Simulation summary

Within r2SCAN meta-GGA, Cr₂H₆In₃KO₁₄ [R3̄m] is found to have a phonon contribution to the entropy (T = 50 K) of 47 J/(mol K), a phonon contribution to the entropy (T = 100 K) of 143 J/(mol K), a phonon contribution to the entropy (T = 200 K) of 328 J/(mol K), a phonon contribution to the entropy (T = 298 K) of 478 J/(mol K), a phonon contribution to the entropy (T = 600 K) of 816 J/(mol K) and a phonon contribution to the entropy (T = 1000 K) of 1100 J/(mol K).
Within r2SCAN+rVV10, In₈N₇Sr₁₉ [Fm3̄m] is found to have an energy above the hull (EAH) of 0.0 meV/atom, a cohesive energy Ec of 3.40 eV per atom, a DOS(EF) of 0.19 per eV per atom, an unrenormalized Sommerfeld coefficient γ0 of 15.0 mJ/(mol K²) and a ρ of 4.73 g/cm3.